Computed values

With r2SCAN+rVV10, we obtain for rhombohedral Sb₂Te₃ (space group R-3m) an E_exf per unit area of 20.4 meV Å⁻².